Computed values

Crystal & Space group & Functional & Result \\
\hline
ZrTiCu & Cmcm & PBE & cell volume 416.4 Å³; number of atoms in the cell 24 \\
Zn$_4$Pd$_3$Mg$_2$ & C2/m & PBEsol & cell volume 262.8 Å³; number of formula units Z 2 \\